Simulation summary

| compound | symmetry | system | theory | remark | result | measured |
|---|---|---|---|---|---|---|
| Sc-Ru-Ga compound ScRuGa<sub>2</sub> | P2<sub>1</sub>/m, #11 | - | DFT-r2SCAN | - | single-crystal elastic constant C46 6.6 GPa | - |
| potassium chlorate(VII) | Pnma, #62 | - | r2SCAN0 | - | calculated smallest direct band-gap energy E<sub>g</sub>,dir 9.51 eV | band gap = 6.0 eV (approximate value) |
| HfCoNiSi<sub>3</sub> (hafnium cobalt nickel silicide) | R3m, #160 | - | DFT-PBEsol | - | bulk modulus B 170 GPa | - |
| Ta-W compound Ta<sub>4</sub>W | R-3m, #166 | - | AM05 | without LO-TO splitting | highest Γ-point phonon frequency 178 cm⁻¹ | - |
| trigonal Cu$_{2}$CeP$_{2}$ | No. 164 | - | r2SCAN shifted to the HSE06 gap | - | calculated absorption onset energy minus bandgap 0.24 eV; direct absorption onset at α = 10 μm⁻¹ 1.26 eV; optical absorption coefficient for vertical transitions at a wavelength of 589 nm 100 per μm; photovoltaic efficiency limit of a 0.5 μm film from direct optical transitions 24.3 % | - |
| orthorhombic CrCo$_{2}$NaF$_{8}$ | No. 65 | - | r2SCAN+U | - | atomic volume 11.9 Å^3/atom | - |
| Ra<sub>2</sub>In<sub>2</sub>O<sub>5</sub> (radium indium oxide) | Ima2, #46 | In monovacancy (V<sub>In</sub>), site 4b at 0.25 0.56 0.02, in the growth that favours it most | r2SCAN with HSE06 band edges | further charges may be stable | defect formation energy ΔH<sub>D</sub>,q (q = +3, E<sub>F</sub> = E<sub>V</sub>) 2.14 eV; defect formation energy ΔH<sub>D</sub>,q (q = +2, E<sub>F</sub> = E<sub>V</sub>) 1.99 eV; defect formation energy ΔH<sub>D</sub>,q (q = +1, E<sub>F</sub> = E<sub>V</sub>) 2.23 eV; defect formation energy ΔH<sub>D</sub>,q (q = 0, E<sub>F</sub> = E<sub>V</sub>) 2.72 eV; defect formation energy ΔH<sub>D</sub>,q (q = -1, E<sub>F</sub> = E<sub>V</sub>) 3.94 eV; defect formation energy ΔH<sub>D</sub>,q (q = -2, E<sub>F</sub> = E<sub>V</sub>) 5.56 eV | - |
| Sr<sub>3</sub>AlP<sub>3</sub> (strontium aluminum phosphide) | Cmce, #64 | C incorporated on the P sublattice (C<sub>P</sub>), site 8f at 0 0.21 0.4, in the growth that favours it most | r2SCAN+rVV10 with HSE06 band edges | - | energy of defect formation with the Fermi level at the gap centre 1.60 eV | - |
| Ta-Ru compound Ta<sub>3</sub>Ru | P4/mmm, #123 | +0.75% biaxial strain in the (001) plane | DFT-PBEsol | - | atomic volume 16.6 Å^3/atom | - |
| La<sub>2</sub>Zn<sub>6</sub>Ge<sub>3</sub> (lanthanum zinc germanide) | P-62m, #189 | - | HSE06 with spin–orbit coupling | - | Seebeck coefficient S<sub>a</sub> of the undoped material at 300 K -37 μV/K; Seebeck coefficient S<sub>a</sub> of the undoped material at 600 K -46 μV/K; Seebeck coefficient S<sub>a</sub> of the undoped material at 900 K -34 μV/K; Seebeck tensor component S<sub>cc</sub> at 300 K without doping -32 μV/K; Seebeck tensor component S<sub>cc</sub> at 600 K without doping -41 μV/K; Seebeck tensor component S<sub>cc</sub> at 900 K without doping -37 μV/K | - |
| HfNb3C4 | Pm-3m | - | DFT-r2SCAN | - | unscreened Drude plasma energy 6.74 eV; first (lowest) plasmon energy 11.50 eV; −ε′/ε″ (633 nm) 0.07; total solar absorptance of an opaque surface 42 %; VLT (10 nm film) 44 %; mean imaginary dielectric constant ε₂ due to interband transitions at wavelengths of 800 to 2500 nm 14 | - |
| C4H8N10O8 | P-1 | -1.6% biaxial strain in the (010) plane | HSE06+D3(BJ) | doubtful | m<sub>e</sub>* 4.12 m_e | - |
| Ca<sub>3</sub>Hf<sub>3</sub>WN<sub>8</sub> (calcium hafnium tungsten nitride) | R-3m, #166 | - | DFT-HSE06 | - | calculated E<sub>g</sub> 1.36 eV | - |
| germanium replacing silicon at the interface between type-A CoSi<sub>2</sub>(111) and Si(111) | - | 1.95×10¹⁴ per cm² | DFT-HSE06 | the contact is strongly strained; an idealized interface; the same calculation in r2SCAN failed its lab check | total energy with the impurity replacing Si in the interior of Si minus that with it at the main interface site 0.00 eV; E<sub>rel</sub> (substitutional, Si atomic layer 3, main interface site = 0) 0.00 eV; energy at the substitutional site in the second Si atomic layer relative to the main interface site 0.00 eV; energy difference ΔE (Si site in the bulk-like region of CoSi<sub>2</sub> minus main interfacial site) 0.57 eV | - |
| Pt in place of Mo at the interface of MoSi2(001) on Si(110) | - | 1.59×10¹⁴ per cm² | DFT-r2SCAN | a lone dopant may differ; an idealized interface; this method failed its lab check | Schottky barrier height for electrons, φ<sub>Bn</sub> 0.56 eV; Schottky barrier height for holes 0.22 eV | - |
| Au1 Br1 Cl1 | P2<sub>1</sub>/c, #14 | - | r2SCAN+rVV10 | - | calculated E<sub>g</sub> 0.00 eV | - |